Computed values

NaCaSiO3(OH) (P21) by r2SCAN meta-GGA → vibrational entropy at 50 K 8.0 J/(mol K), vibrational entropy at 100 K 32.8 J/(mol K), vibrational entropy at 200 K 88.0 J/(mol K), vibrational entropy at 298 K 135.2 J/(mol K), vibrational entropy at 600 K 240.0 J/(mol K), vibrational entropy at 1000 K 330.4 J/(mol K)
tetradymite (Bi₂Te₂S) (#166) by r2SCAN+rVV10 → vibrational entropy at 50 K 47.0 J/(mol K), vibrational entropy at 100 K 107.0 J/(mol K), vibrational entropy at 200 K 184.5 J/(mol K), vibrational entropy at 298 K 232.5 J/(mol K), vibrational entropy at 600 K 318.5 J/(mol K), vibrational entropy at 1000 K 382.0 J/(mol K)
GaAlN₂ (#156) by r2SCAN meta-GGA → vibrational entropy at 50 K 1.2 J/(mol K), vibrational entropy at 100 K 8.4 J/(mol K), vibrational entropy at 200 K 29.6 J/(mol K), vibrational entropy at 298 K 51.6 J/(mol K), vibrational entropy at 600 K 106.4 J/(mol K), vibrational entropy at 1000 K 153.6 J/(mol K)
RbNb₂PS₁₀ (#7) by r2SCAN meta-GGA → vibrational entropy at 50 K 62 J/(mol K), vibrational entropy at 100 K 143 J/(mol K), vibrational entropy at 200 K 290 J/(mol K), vibrational entropy at 298 K 402 J/(mol K), vibrational entropy at 600 K 626 J/(mol K), vibrational entropy at 1000 K 799 J/(mol K)
Cd₃(BO₃)₂ (#58) by r2SCAN meta-GGA → vibrational entropy at 50 K 21 J/(mol K), vibrational entropy at 100 K 67 J/(mol K), vibrational entropy at 200 K 153 J/(mol K), vibrational entropy at 298 K 221 J/(mol K), vibrational entropy at 600 K 373 J/(mol K), vibrational entropy at 1000 K 502 J/(mol K)
Mg₃Al₂Se₆ (#146) by r2SCAN+rVV10 → vibrational entropy at 50 K 48 J/(mol K), vibrational entropy at 100 K 128 J/(mol K), vibrational entropy at 200 K 258 J/(mol K), vibrational entropy at 298 K 353 J/(mol K), vibrational entropy at 600 K 536 J/(mol K), vibrational entropy at 1000 K 673 J/(mol K)
RbMnBr₃ (#185) by r2SCAN+U+rVV10 → vibrational entropy at 50 K 53.0 J/(mol K), vibrational entropy at 100 K 115.0 J/(mol K), vibrational entropy at 200 K 193.0 J/(mol K), vibrational entropy at 298 K 241.0 J/(mol K), vibrational entropy at 600 K 327.0 J/(mol K), vibrational entropy at 1000 K 390.5 J/(mol K)
CaAgSb (#186) by r2SCAN+rVV10 → vibrational entropy at 50 K 19.8 J/(mol K), vibrational entropy at 100 K 51.6 J/(mol K), vibrational entropy at 200 K 96.6 J/(mol K), vibrational entropy at 298 K 124.8 J/(mol K), vibrational entropy at 600 K 176.4 J/(mol K), vibrational entropy at 1000 K 214.5 J/(mol K)